Formula, Space group, Method, Result
Ca4CoO14Si4Zn, P-4, r²SCAN+U, Vzz(Si) 3.74 ×10²¹ V/m²; ηQ(Si) 0.89
intermetallic Ba6IrPt, R-3, r2SCAN, Vzz(Ba) -8.10 ×10²¹ V/m²; ηQ(Ba) 0.37; magnitude of CQ(Ba) 46.2 MHz; highest Ba NQR frequency 23.6 MHz
tantalum niobium germanide (TaNb2Ge), I-4, r2SCAN, Vzz(Ta) -15.4 ×10²¹ V/m²; ηQ(Ta) 0.57; magnitude of CQ(Ta) 1183 MHz; highest Ta NQR frequency 245 MHz; Vzz(Ge) 6.63 ×10²¹ V/m²; ηQ(Ge) 0.35
CaY2ScS4, P2/m, r2SCAN, Vzz(Ca) -0.23 ×10²¹ V/m²; ηQ(Ca) 0.27; magnitude of CQ(Ca) 0.226 MHz; highest Ca NQR frequency 0.048 MHz; Vzz(Sc) 0.16 ×10²¹ V/m²; ηQ(Sc) 0.94
silver copper palladium chloride (AgCu2PdCl8), P2/m, r²SCAN+U+rVV10, Vzz(Ag) -3.61 ×10²¹ V/m²; ηQ(Ag) 0.27; Vzz(Cu) -11.2 ×10²¹ V/m²; ηQ(Cu) 0.11; magnitude of CQ(Cu) 59.3 MHz; highest Cu NQR frequency 29.7 MHz
intermetallic LaNi2Zn, Pmmn, r2SCAN, Vzz(La) -8.22 ×10²¹ V/m²; ηQ(La) 0.10; magnitude of CQ(La) 40.9 MHz; highest La NQR frequency 8.76 MHz; Vzz(Ni) 5.46 ×10²¹ V/m²; ηQ(Ni) 0.24
Ag2AsRbS4, I-42m, r²SCAN+rVV10, Vzz(Rb) 0.45 ×10²¹ V/m²; ηQ(Rb) 0.00; magnitude of CQ(Rb) 1.47 MHz; highest Rb NQR frequency 0.734 MHz; Vzz(Ag) 8.74 ×10²¹ V/m²; ηQ(Ag) 0.00
intermetallic Mo2CoIr5, Amm2, r2SCAN, Vzz(Co) -2.14 ×10²¹ V/m²; ηQ(Co) 0.35; magnitude of CQ(Co) 21.8 MHz; highest Co NQR frequency 4.61 MHz
intermetallic Sr3Pd8Zn, R3m, r2SCAN, Vzz(Zn) -2.81 ×10²¹ V/m²; ηQ(Zn) 0.00; magnitude of CQ(Zn) 8.28 MHz; highest Zn NQR frequency 2.48 MHz
ordered AgGa0.5Al0.5Te2, I-4, r²SCAN+rVV10, Vzz(Ga) -0.16 ×10²¹ V/m²; ηQ(Ga) 0.00; magnitude of CQ(Ga) 0.663 MHz; highest Ga NQR frequency 0.331 MHz; Vzz(Al) 0.00 ×10²¹ V/m²; Vzz(Te) -23.9 ×10²¹ V/m²
Zr2Rh, Pnma, r2SCAN, Vzz(Rh) 6.05 ×10²¹ V/m²; ηQ(Rh) 0.06
silver aluminum fluoride (Ag6AlF12), R-3, r2SCAN, Vzz(Ag) -6.83 ×10²¹ V/m²; ηQ(Ag) 0.63; Vzz(Al) 0.41 ×10²¹ V/m²; ηQ(Al) 0.00; magnitude of CQ(Al) 1.44 MHz; highest Al NQR frequency 0.433 MHz